When Na$_{2}$Sm$_{2}$Ti$_{3}$O$_{10}$ in I4/mmm is calculated with r²SCAN (remark: 4f levels left out), the calculated bandgap energy is 2.55 eV.

When CrTeSe in P3m1 is calculated with HSE, the calculated bandgap energy is 0.00 eV.

When Li5BSe4 in Pmmn is calculated with HSE, the calculated bandgap energy is 3.60 eV.

We ran HSE on AgMnIn$_{4}$S$_{8}$ in R3m and found that its calculated bandgap energy is 0.00 eV.

When NiAlGe in F$\bar{4}$3m is calculated with r²SCAN, the calculated bandgap energy is 0.00 eV.

We ran HSE on LiTaIrIn in F$\bar{4}$3m (at the lattice parameters of LiTaIrAl) and found that its calculated bandgap energy is 1.60 eV.

When Hf$_{2}$Pd$_{3}$Ag in P4mm is calculated with BEEF-vdW, the calculated bandgap energy is 0.00 eV.

Experiment gives ZnIn2Ga2O7 (amorphous) a band gap of 3.3 eV (film, nominal composition from sputtering target). We ran GGA-PBEsol on ZnIn$_{2}$Ga$_{2}$O$_{7}$ in P6$_{3}$mc and found that its calculated bandgap energy is 1.17 eV.

When Li$_{2}$LaPuO$_{2}$Se$_{2}$ in P4mm is calculated with HSE, the calculated bandgap energy is 2.60 eV.

We ran r²SCAN on Fr$_{3}$PdF$_{7}$ in P4/mbm and found that its calculated bandgap energy is 1.97 eV.

When Kr (solid, Fm-3m) is measured, the band gap is 11.7 eV (from Wannier series limit, n=2 and 3 lines, optical exciton series). When Kr in R-3m is calculated with GW (G0W0@HSE06), the calculated bandgap energy is 11.80 eV.

When Ca$_{4}$Bi$_{2}$S in I4/mmm is calculated with HSE, the calculated bandgap energy is 1.13 eV.

We ran r²SCAN on Pt$_{2}$Zn$_{3}$Al in Fd$\bar{3}$m and found that its calculated bandgap energy is 0.00 eV.

We ran HSE on CsAgZrSe$_{2}$S in P2$_{1}$/m and found that its calculated bandgap energy is 1.63 eV.

When CH$_{3}$N$_{3}$O$_{2}$Se in P$\bar{1}$ is calculated with DSH, the calculated bandgap energy is 7.15 eV.

When Cu$_{2}$CoF$_{8}$ in P$\bar{1}$ is calculated with HSE, the calculated bandgap energy is 0.77 eV.

When Cs$_{2}$BiWO$_{4}$(PO$_{4}$) in Ibca is calculated with HSE, the calculated bandgap energy is 5.26 eV.

We ran r²SCAN+rVV10 on Sr$_{3}$P$_{2}$F in C2/c and found that its calculated bandgap energy is 1.60 eV.

When ordered Mg$_{0.75}$Zn$_{0.25}$O in Cmmm (P = 4 GPa) is calculated with AM05, the calculated bandgap energy is 3.45 eV.

We ran MGGAC on YUO$_{4}$ in P4/mmm (+1.6% biaxial strain parallel to (001)) (remark: doubtful) and found that its calculated bandgap energy is 0.00 eV.

We ran r²SCAN on Mg$_{2}$Co$_{2}$Ga$_{3}$ in C2/m (+1% biaxial strain parallel to (001)) and found that its calculated bandgap energy is 0.00 eV.

When Ga$_{2}$AlP$_{2}$Sb in P3m1 is calculated with HLE17 (remark: doubtful: the gap is so narrow that the bands may be crossed or inverted), the calculated bandgap energy is 0.09 eV.

We ran r²SCAN on GaB2NAs2 in P3m1 (at 1.5 GPa) and found that its calculated bandgap energy is 0.29 eV.

When CuHgH$_{2}$F$_{8}$ in P$\bar{1}$ is calculated with HSE, the calculated bandgap energy is 0.00 eV.